Simulation summary

With r2SCAN, we obtain for Ag3MgSc (space group Cmcm) an unscreened intraband plasma energy of 4.54 eV, a minimum Drude plasma frequency over polarization directions of 3.13 eV, a lowest plasmon energy of 10.04 eV, a −ε_1/ε_2 at 633 nm of 0.47, a solar absorptance at zero transmittance of 37 % and a T_lum (film thickness 10 nm) of 37 %. With r2SCAN, we obtain for Pt4BaSi4 (space group I4/m) an unscreened intraband plasma energy of 2.54 eV, a minimum Drude plasma frequency over polarization directions of 2.47 eV, a lowest plasmon energy of 13.86 eV, a solar absorptance at zero transmittance of 57 %, a T_lum (film thickness 10 nm) of 30 % and a width of the energy range where the principal components of Re ε differ in sign of 0.00 eV.